Computed values

B6Nd (space group Pm-3m) by revPBE -> shear modulus of a randomly oriented polycrystal 105 GPa, effective isotropic Young modulus Y 261 GPa, isotropic Poisson's ratio 0.243, elastic tensor component C11 448 GPa, elastic tensor component C12 29.9 GPa, elastic tensor component C13 29.9 GPa [experiment: C11 469 GPa (single crystal, 200 K, ultrasonic), C12 73 GPa (single crystal, 200 K, ultrasonic)]